First-principles data

GdTaxNb1−xO4 (x = 0.25) in C2/c, No. 15, configurationally random alloy; DFT (r2SCAN); mean absolute spin magnetic moment within Gd atomic spheres 6.88 μ_B
BaCrxCo1−xP2O7 (x = 0.5) in P-1, No. 2, configurationally random alloy; r2SCAN+U; mean absolute spin magnetic moment within Co atomic spheres 2.60 μ_B; mean absolute spin magnetic moment within Cr atomic spheres 3.12 μ_B
Cr0.25Mn0.75Au4 in I4/m, random alloy; DFT (r2SCAN); mean absolute spin magnetic moment within Cr atomic spheres 3.75 μ_B; mean absolute spin magnetic moment within Mn atomic spheres 4.29 μ_B